First-principles data

formula & space group & functional & result \\
\hline
C$_{16}$H$_{14}$O$_{10}$ & P$\bar{1}$ & r2SCAN+rVV10 & effective hole mass along a direction 6 degrees from the crystallographic b axis 2.4 mₑ; m*$_{h}$ (28° off [11$\bar{1}$]) 9.1 mₑ; m*$_{h}$ (14° off [101]) 18 mₑ \\
TmScO$_{2}$Se & P2$_{1}$/m & r2SCAN & effective hole mass parallel to b 0.29 mₑ; m* of holes at 12° from the normal to (001) 2.0 mₑ; m$_{h}$ at 12° to [100] 10 mₑ \\